{"formula": "IrSn", "sg": "Pm-3m", "xc": "PBEsol", "volume of the unit cell (2 atoms) [Å³]": 34.33}
{"formula": "BaYCuFeO5", "sg": "P4mm", "xc": "r2SCAN", "volume of the unit cell [Å³]": 115.0, "number of atoms in the cell": 9}